DFT results

Calculations on glassy aluminum niobium oxide (Al0.89Nb0.11O1.61) with r2SCAN+rVV10 (remark: a learned potential made the glass; this method failed its lab check; its conductivities tend to be low) yield an Allen–Feldman thermal conductivity κAF at 300 K of 1.37 W m⁻¹ K⁻¹ and an α(300 K) of 0.555 mm²/s. Calculations on glassy zirconium titanium oxide (Zr0.66Ti0.34O2) with r2SCAN+rVV10 (remark: a learned potential made the glass; this method failed its lab check; its conductivities tend to be low) yield an Allen–Feldman thermal conductivity κAF at 300 K of 1.06 W m⁻¹ K⁻¹ and an α(300 K) of 0.415 mm²/s. Calculations on amorphous La50Zr50 oxynitride with 30% N with r2SCAN+rVV10 (remark: a learned potential made the glass; this method failed its lab check; its conductivities tend to be low) yield an Allen–Feldman thermal conductivity κAF at 300 K of 0.767 W m⁻¹ K⁻¹ and an α(300 K) of 0.358 mm²/s. With r2SCAN+rVV10, we obtain for glassy aluminum hafnium silicon lanthanum oxide (Hf/(Al+Hf+Si+La) = 0.26, Si/(Al+Hf+Si+La) = 0.12, La/(Al+Hf+Si+La) = 0.08) (remark: a learned potential made the glass; this method failed its lab check; its conductivities tend to be low) an Allen–Feldman thermal conductivity κAF at 300 K of 0.886 W m⁻¹ K⁻¹ and an α(300 K) of 0.377 mm²/s. Calculations on glassy Sb-Se-Sn (35 at.% Se and 6 at.% Sn, balance Sb) with r2SCAN+rVV10 (remark: a learned potential made the glass; this method failed its lab check; its conductivities tend to be low) yield an Allen–Feldman thermal conductivity κAF at 300 K of 0.176 W m⁻¹ K⁻¹ and an α(300 K) of 0.134 mm²/s. With r2SCAN+rVV10, we obtain for amorphous Ga38Bi36Te26 oxide (remark: a learned potential made the glass; this method failed its lab check; its conductivities tend to be low) an Allen–Feldman thermal conductivity κAF at 300 K of 0.520 W m⁻¹ K⁻¹ and an α(300 K) of 0.245 mm²/s. Calculations on amorphous Si69Al16Ti15 oxide with r2SCAN+rVV10 (remark: a learned potential made the glass; this method failed its lab check; its conductivities tend to be low) yield an Allen–Feldman thermal conductivity κAF at 300 K of 0.855 W m⁻¹ K⁻¹ and an α(300 K) of 0.485 mm²/s. Calculations on glassy AlHfSiON (29 at.% Al, 9.1 at.% Hf, 3.3 at.% Si, 38.6 at.% O and 19.9 at.% N) with r2SCAN+rVV10 (remark: a learned potential made the glass; this method failed its lab check; its conductivities tend to be low) yield an Allen–Feldman thermal conductivity κAF at 300 K of 1.03 W m⁻¹ K⁻¹ and an α(300 K) of 0.430 mm²/s. With r2SCAN+rVV10, we obtain for glassy tantalum barium silicon oxide (Ba/(Ta+Ba+Si) = 0.23, Si/(Ta+Ba+Si) = 0.18) (remark: a learned potential made the glass; this method failed its lab check; its conductivities tend to be low) an Allen–Feldman thermal conductivity κAF at 300 K of 0.554 W m⁻¹ K⁻¹ and an α(300 K) of 0.275 mm²/s. With r2SCAN+rVV10, we obtain for glassy silicon yttrium calcium oxide (Y/(Si+Y+Ca) = 0.36, Ca/(Si+Y+Ca) = 0.09) (remark: a learned potential made the glass; this method failed its lab check; its conductivities tend to be low) an Allen–Feldman thermal conductivity κAF at 300 K of 0.709 W m⁻¹ K⁻¹ and an α(300 K) of 0.342 mm²/s. With r2SCAN+rVV10, we obtain for glassy S-Ge-Sb (30 at.% Ge and 21 at.% Sb, balance S) (remark: a learned potential made the glass; this method failed its lab check; its conductivities tend to be low) an Allen–Feldman thermal conductivity κAF at 300 K of 0.193 W m⁻¹ K⁻¹ and an α(300 K) of 0.134 mm²/s. Calculations on amorphous Si77Y23 oxynitride with 17% N with r2SCAN+rVV10 (remark: a learned potential made the glass; this method failed its lab check; its conductivities tend to be low) yield an Allen–Feldman thermal conductivity κAF at 300 K of 0.812 W m⁻¹ K⁻¹ and an α(300 K) of 0.414 mm²/s.